Al₄HgO₇ (C2/c)
functional: DFT (r2SCAN)
volume per atom: 12 Å³/atom